At the r²SCAN+U level, orthorhombic Y2Cu2O5 (Pnma, No. 62) shows a density of 5.16 g cm⁻³ and an energy relative to the most stable decomposition products of 49 meV atom⁻¹.
At the r²SCAN with HSE06 band edges level, Sm substituting for Sr in brownmillerite Sr2In2O5 (in the growth that favours it most) shows a defect formation energy at mid-gap of -0.40 eV.
According to DFT (PBEsol), Mg2Pd2Sn (Immm) has an electronic density of states near the Fermi level (within about 0.2 eV) of 0.391 states/eV per atom.
According to r²SCAN+rVV10, tetragonal AgZn2InS4 (I-4, No. 82) has a volume of 21.6 A^3/atom.
At the r²SCAN+rVV10 level, orthorhombic Ba5SnBi2 (Pnma, No. 62) shows a C44 of 19.0 GPa, a C55 of 12.6 GPa and a C66 of 17.9 GPa.
According to r2SCAN meta-GGA, trigonal Sr3Al2VO9 (P-3m1, No. 164) has an electric field gradient (EFG) Vzz at aluminum nuclei of 0.06 ×10²¹ V/m², an Al-site field-gradient asymmetry parameter of 0.00, an absolute value of eQV_zz/h at the aluminum nucleus of 0.211 MHz, a highest Al NQR frequency of 0.063 MHz, an electric field gradient (EFG) Vzz at vanadium nuclei of 0.08 ×10²¹ V/m² and a V-site field-gradient asymmetry parameter of 0.00.
At the DFT-LDA level, a neutral B vacancy in tetragonal Be4B (P4/nmm, No. 129) (40-atom cell, B-rich) shows a defect formation enthalpy ΔHf of 2.29 eV.
At the r²SCAN+rVV10 level, monoclinic AgCdInS3 (Cm, No. 8) shows a me* along b of 0.13 m_e, a me* (30° from a*) of 0.15 m_e and an electron effective mass in a direction tilted 30 degrees from the c axis of 0.15 m_e.
According to r2SCAN meta-GGA, orthorhombic MnSiN2 (Pca2_1, No. 29) has a highest magnetic moment on any atom of 3.86 μ_B, a net magnetization of 0.00 T and an energy of the lowest non-ferromagnetic order relative to the ferromagnetic state of -309 meV per magnetic atom.
According to r2SCAN meta-GGA, ZrSi5C6 (P-4m2) (remark: doubtful: the cell is unstable against strain in DFT) has an elastic tensor component C11 of 457.2 GPa, an elastic tensor component C12 of 25.82 GPa, an elastic tensor component C13 of 129.0 GPa, an elastic tensor component C33 of 371.0 GPa and an elastic tensor component C44 of -146.2 GPa.
According to r2SCAN meta-GGA, OsRuAl4 (Pmc21) (1 + 1 superlattice) has a ΔHf of -0.59 eV/atom.
According to r²SCAN+U+rVV10, trigonal TiVBr6 (P-31m, No. 162) has a mean atoms-in-molecules (AIM) basin volume for Ti of 9.1 Å³, a mean atoms-in-molecules (AIM) basin volume for V of 11.2 Å³ and a mean atoms-in-molecules (AIM) basin volume for Br of 34.5 Å³.
At the r²SCAN+rVV10 level, melt-quenched amorphous ZrO2–HfO2–Ta2O5 (69.8 mol% ZrO2, 26 mol% HfO2, 4.2 mol% Ta2O5) (remark: a learned potential made the glass) shows a density of 6.73 g cm⁻³.
According to DFT (PBEsol), monoclinic Ga2SeS (P2/m, No. 10) has a unit-cell edge length a of 4.530 Å, a b of 3.758 Å, a unit-cell parameter c of 9.911 Å, a density of 4.932 g cm⁻³, an avg. NN distance rNN of 2.394 Å and an interaxial angle β in the conventional cell of 91.42 degrees.
At the DFT-LDA level, tetragonal InGa3P2Sb2 (I-4m2, No. 119) (remark: doubtful: it includes the strain energy of another functional's geometry) shows an energy relative to the Cmm2 ordering of 12.46 meV atom⁻¹.
According to r2SCAN meta-GGA, tetragonal BaCa2SiO5 (P-42m, No. 111) (remark: doubtful: the cell and its end members may not have kept one structure) has an excess enthalpy over a mechanical mixture of P-43m Ba3SiO5 and P-43m Ca3SiO5 of 72.19 meV atom⁻¹.
At the r²SCAN+U level, orthorhombic Li2VBr4 (Cmmm, No. 65) shows a Li-projected mean phonon frequency of 207 cm-1, a V-projected mean phonon frequency of 191 cm-1 and a Br-projected mean phonon frequency of 105 cm-1.
According to RPBE against the same mixture relaxed again, Zr4IrSi4 (C2/m) (compare: mixture) has a RPBE formation energy with respect to the mixture of competing phases of 2 meV atom⁻¹.
According to r2SCAN meta-GGA, ZrCo2Al (Fm-3m) has an electronic density of states near the Fermi level (within about 0.2 eV) of 0.328 states/eV per atom, a ⟨vF⟩ of 4.436 10⁵ m/s, a spin polarization near the Fermi level of 95.03 %, a G_VRH of 92.64 GPa, a VRH Young's modulus of 234.9 GPa and an elastic tensor component C11 of 279.8 GPa.
According to r2SCAN meta-GGA, tetragonal CsSbClF3 (I-42m, No. 121) has an average Bader charge of Cs of 0.92 e, an average Bader charge of Sb of 2.13 e, an average Bader charge of Cl of -0.74 e and an average Bader charge of F of -0.77 e.
At the r²SCAN+rVV10 level, Fm-3m Ag(110) on P21 Te2O5(001), fit 3 (remark: this method failed a lab check: work of separation) shows an ideal work of separation (W_sep) of 0.631 J/m².
According to r2SCAN meta-GGA, hexagonal Sc2Ru12P7 (P-6, No. 174) has a C11 of 383 GPa, a C12 of 229 GPa, a C13 of 163 GPa, a C33 of 339 GPa and a C44 of 137 GPa.
At the r2SCAN meta-GGA level, orthorhombic Mg8ZnGa2 (Immm, No. 71) shows a ħω_p (intraband, unscreened) of 5.35 eV, a minimum Drude plasma frequency over polarization directions of 5.24 eV, an energy of the lowest plasmon mode of 11.92 eV, a LSPR quality factor −ε′/ε″ (λ = 633 nm) of 0.66, an αs (opaque sample) of 25 % and a visible light transmission (VLT) through a 10 nm film of 10 %.
At the HSE06 hybrid DFT level, I-42d CuInS2(101) on I-42d AgAlS2(101), fit 2 (remark: this method missed its lab check) shows a barrier height for holes going from CuInS2 to AgAlS2 of 0.96 eV and a barrier height for electrons going from AgAlS2 to CuInS2 of -1.03 eV.